Computed values

[r²SCAN+D3(BJ)] monoclinic Tl3Ga3Se4Te2 in Cm: unit cell volume = 714.5 Å³, number of formula units Z = 2, volume per atom = 29.77 Å³
[PET-OMat-S (machine-learned potential)] orthorhombic Sc3ZrTi2Co6 in Cmmm: unit cell volume (24 atoms) = 355.5 Å³
[mBEEF] orthorhombic ZnAsP in I212121: unit cell volume = 242.6 Å³, number of atoms in the cell = 12
[EAM (force field)] Ta7Co6 in R-3m: conventional cell volume (hexagonal axes) = 569.2 Å³, number of atoms in the cell = 39
[r²SCAN] orthorhombic WOsPt in Pnma: cell volume V = 178.6 Å³, number of formula units Z = 4
[rVV10] trigonal H2Hg2O3 in P-3m1: conventional cell volume = 87.25 Å³, number of formula units Z = 1
[r²SCAN] tetragonal LaRhP in I41md: unit cell volume = 246.6 Å³, number of atoms in the cell = 12, volume per atom = 20.55 Å³
[r²SCAN] Bi2MnScO6 in C2/c: unit-cell volume (40 atoms) = 520.8 Å³
[r²SCAN] triclinic V2TaWGe8 in P-1: cell volume V (Z = 1) = 180.5 Å³
[HSE] tetragonal Sc4LiAg3 in P4/mmm: cell volume V (8 atoms) = 163.5 Å³
[GGA-PBE] tetragonal V4CoP in P4/mcc: volume of the unit cell (Z = 2) = 152.4 Å³
[r²SCAN] Mn4RuSi3 in P-31m: unit-cell volume = 212.3 Å³, number of formula units Z = 2, volume per atom = 13.27 Å³
[PET-OMat-S (machine-learned potential)] tetragonal BaPdCuGa2 in P4/nmm: volume of the conventional unit cell = 216.1 Å³, number of formula units Z = 2, volume per atom = 21.61 Å³
[r²SCAN] orthorhombic Cd2SiO4 in Imma: unit cell volume = 674.2 Å³, number of atoms in the cell = 56
[GGA-PBE] CdIn4As4Se in R3m: unit cell volume (hexagonal axes, 30 atoms) = 890.1 Å³, volume per atom = 29.67 Å³
[r²SCAN+rVV10] trigonal LuAg3Br6 in P321: cell volume V = 811.2 Å³, number of atoms in the cell = 30